Computed values

* Pd₄SnAs [Pnma]: r²SCAN ΔE_hull 19 meV per atom, E_coh 4.21 eV/atom, N(EF) 0.29 per eV per atom, bare Sommerfeld coefficient 4.02 mJ/(mol K²), volumetric mass density 10.55 g/cc, DFT+SOC formation energy -0.452 eV/atom
* 1T-CoSe₂: r2SCAN+rVV10 ΔE_hull 55 meV per atom, E_coh 3.77 eV/atom, N(EF) 0.55 per eV per atom, bare Sommerfeld coefficient 3.87 mJ/(mol K²), volumetric mass density 6.77 g/cc [expt.: CoSe2 (phase not stated): Sommerfeld coefficient = 11.01 mJ/(mol K²) (polycrystal); CoSe2 (trogtalite, pyrite type, cubic, Pa-3): density = 7.09 g/cm³]
* Ho₄Rh₇Ge₆ [Im3̄m]: r²SCAN ΔE_hull 0.0 meV per atom, N(EF) 0.50 per eV per atom, bare Sommerfeld coefficient 20.1 mJ/(mol K²), volumetric mass density 10.48 g/cc
* Zr₀.₅B₀.₃₁Al₀.₁₉ glass: r²SCAN (remark: a learned potential made the glass) phonon entropy at 300 K 3.02 k_B per atom, energy of zero-point motion 52.9 meV per atom
* CrTa₂Te₆ [P1̄]: r2SCAN+rVV10 ΔE_hull 32 meV per atom, E_coh 4.32 eV/atom, N(EF) 0.24 per eV per atom, bare Sommerfeld coefficient 5.22 mJ/(mol K²), volumetric mass density 7.79 g/cc, DFT+SOC formation energy -0.383 eV/atom
* Ba₂NiP [R3m], (112̄0) slab, 6.1 Å film: PBEsol+DMFT electronic specific heat coefficient Cel/T 8.296 mJ/(mol K²)
* Hf2CoPt [Cmcm]: r²SCAN ΔE_hull 50 meV per atom, E_coh 6.55 eV/atom, N(EF) 0.42 per eV per atom, bare Sommerfeld coefficient 3.96 mJ/(mol K²), volumetric mass density 14.51 g/cc, DFT+SOC formation energy -0.772 eV/atom
* Ce3PbSn6 [Cmmm]: r²SCAN ΔE_hull 5 meV per atom, E_coh 4.04 eV/atom, N(EF) 0.65 per eV per atom, bare Sommerfeld coefficient 15.2 mJ/(mol K²), volumetric mass density 7.97 g/cc, DFT+SOC formation energy -0.614 eV/atom
* AgPt₂S₃ [P3̄m1], element: Ag: r2SCAN, harmonic, at constant volume CV(298 K) from r2SCAN harmonic phonons 135.0 J/(mol K)
* Hf₂CuZn [Fm3̄m]: r²SCAN ΔE_hull 75 meV per atom, E_coh 4.66 eV/atom, N(EF) 0.78 per eV per atom, bare Sommerfeld coefficient 7.36 mJ/(mol K²), volumetric mass density 11.67 g/cc, DFT+SOC formation energy -0.144 eV/atom
* alpha-NiS [P63/mmc]: PET-OMAD-S (machine-learned potential) S(298.15 K) 64.80 J/(mol K) [expt.: NiS (millerite, R3m): standard entropy = 53 J/(mol K) (298.15 K)]
* Se₀.₄Sb₀.₂₅As₀.₂₃Ge₀.₁₂ glass: r2SCAN+rVV10 (remark: a learned potential made the glass) phonon entropy at 300 K 5.04 k_B per atom, energy of zero-point motion 25.1 meV per atom
* Ti₂Mn [I4/mcm]: r²SCAN ΔE_hull 105 meV per atom, E_coh 4.18 eV/atom, N(EF) 0.87 per eV per atom, bare Sommerfeld coefficient 6.18 mJ/(mol K²), volumetric mass density 5.12 g/cc
* GaAlSb₂ [P4̄m2]: PET-OMAD-S (machine-learned potential) lowest optical phonon frequency at Γ (imaginary shown as negative) 59.84 cm^-1, mean coefficient of linear thermal expansion at T = 300 K 5.755 ppm/K, α⊥c(300 K) 6.258 ppm/K, CTE ∥ c at 300 K 4.749 ppm/K, thermodynamic Grüneisen parameter γth at 300 K 0.620, molar heat capacity at constant pressure and 300 K 93.48 J/(mol K)
* MgNiGe [Pnma]: r²SCAN ΔE_hull 0.0 meV per atom, E_coh 3.78 eV/atom, N(EF) 0.39 per eV per atom, bare Sommerfeld coefficient 2.76 mJ/(mol K²), volumetric mass density 5.76 g/cc
* TiNiRhIn [F-43m]: r²SCAN ΔE_hull 67 meV per atom, E_coh 4.82 eV/atom, N(EF) 0.34 per eV per atom, bare Sommerfeld coefficient 3.20 mJ/(mol K²), volumetric mass density 9.05 g/cc
* rock-salt SrPo: r2SCAN+rVV10 heat capacity at constant volume (50 K) 31.4 J/(mol K), heat capacity at constant volume (100 K) 43.8 J/(mol K), heat capacity at constant volume (200 K) 48.2 J/(mol K), heat capacity at constant volume (298 K) 49.2 J/(mol K), heat capacity at constant volume (600 K) 49.6 J/(mol K), heat capacity at constant volume (1000 K) 49.8 J/(mol K)
* L12 NbRu₃ [Pm3̄m]: PBEsol+DMFT electronic specific heat coefficient Cel/T 11.780 mJ/(mol K²)
* CoGeSi [P2₁/m]: PBEsol+DMFT electronic specific heat coefficient Cel/T 2.289 mJ/(mol K²)
* AuSn with 5 of 10 Sn atoms replaced by Pb: r²SCAN volume change on formation from the elements 3.21 %, ΔfH -0.150 eV/atom, energy above competing phases -0.018 eV/atom
* Ta7Co6 [R-3m]: r²SCAN vibrational entropy S_vib at T = 50 K 39 J/(mol K), vibrational entropy S_vib at T = 100 K 142 J/(mol K), vibrational entropy S_vib at T = 200 K 316 J/(mol K), vibrational entropy S_vib at T = 298 K 434 J/(mol K), vibrational entropy S_vib at T = 600 K 654 J/(mol K), vibrational entropy S_vib at T = 1000 K 818 J/(mol K)
* LiSc2Ir [Fm-3m]: r²SCAN ΔE_hull 0.0 meV per atom, E_coh 4.88 eV/atom, N(EF) 0.59 per eV per atom, bare Sommerfeld coefficient 5.52 mJ/(mol K²), volumetric mass density 6.93 g/cc, DFT+SOC formation energy -0.695 eV/atom
* K₃Ag₂MnCl₉ [P3̄m1]: r2SCAN+U+rVV10 ΔE_hull 20 meV per atom, N(EF) 0.30 per eV per atom, bare Sommerfeld coefficient 10.6 mJ/(mol K²), volumetric mass density 3.11 g/cc
* Hf₄VBi₂ [I4/mcm]: r²SCAN ΔE_hull 0.0 meV per atom, E_coh 5.22 eV/atom, N(EF) 0.73 per eV per atom, bare Sommerfeld coefficient 12.11 mJ/(mol K²), volumetric mass density 11.8 g/cc, DFT+SOC formation energy -0.251 eV/atom
* Na₂MnRuO₆ [P2₁/c]: r2SCAN+U ΔE_hull 98 meV per atom, N(EF) 0.34 per eV per atom, bare Sommerfeld coefficient 8.0 mJ/(mol K²), volumetric mass density 4.87 g/cc
* La₂Ir₇ [R3̄m]: r²SCAN ΔE_hull 20 meV per atom, E_coh 6.92 eV/atom, N(EF) 0.88 per eV per atom, bare Sommerfeld coefficient 18.54 mJ/(mol K²), volumetric mass density 16.39 g/cc, DFT+SOC formation energy -0.509 eV/atom
* LuCu₂O₄ [I4₁/a]: r²SCAN vibrational entropy S_vib at T = 50 K 7.7 J/(mol K), vibrational entropy S_vib at T = 100 K 32.2 J/(mol K), vibrational entropy S_vib at T = 200 K 86.8 J/(mol K), vibrational entropy S_vib at T = 298 K 135.8 J/(mol K), vibrational entropy S_vib at T = 600 K 240.8 J/(mol K), vibrational entropy S_vib at T = 1000 K 326.2 J/(mol K)
* Co₂Pd₂Ni₃ [Imm2]: PBEsol+DMFT electronic specific heat coefficient Cel/T 217.63 mJ/(mol K²)
* CoNi₅Pt₆ [Immm]: r²SCAN ΔE_hull 0.0 meV per atom, E_coh 5.31 eV/atom, N(EF) 0.91 per eV per atom, bare Sommerfeld coefficient 25.8 mJ/(mol K²), volumetric mass density 16 g/cc, DFT+SOC formation energy -0.127 eV/atom
* Zr₀.₇₉Nb₀.₂₁ glass: r²SCAN (remark: a learned potential made the glass; some cells are partly ordered) phonon entropy at 300 K 4.82 k_B per atom, energy of zero-point motion 23.7 meV per atom
* Ga₃SiCN₃ [Pm]: r²SCAN heat capacity at constant volume (50 K) 11.2 J/(mol K), heat capacity at constant volume (100 K) 42.4 J/(mol K), heat capacity at constant volume (200 K) 94.4 J/(mol K), heat capacity at constant volume (298 K) 130.4 J/(mol K), heat capacity at constant volume (600 K) 176.0 J/(mol K), heat capacity at constant volume (1000 K) 190.4 J/(mol K)
* TiFeSi [Pnma], (010) surface, 3.9 Å film: PBEsol+DMFT electronic specific heat coefficient Cel/T 12.702 mJ/(mol K²)